DFT results

According to r2SCAN, La2Co4Ge3Sb (P4mm, #99) has a shear elastic modulus of 62.4 GPa, a Young's modulus (Y) of 155 GPa, a negative ratio of transverse to axial strain of 0.24, a density ρ of 7.79 g cm⁻³, a hydrostatic bulk modulus of 101 GPa and a universal anisotropy factor AU of 0.26.